Calculated properties

SrCaCo₄O₄ (space group No. 97) / r2SCAN+rVV10 / conventional cell volume: 304.2 Å³ / number of atoms in the cell: 20
ThNbSe₂Br₆ (space group No. 12) / r2SCAN+rVV10 / conventional cell volume: 1161 Å³ / number of atoms in the cell: 40 / volume per atom: 29.02 Å³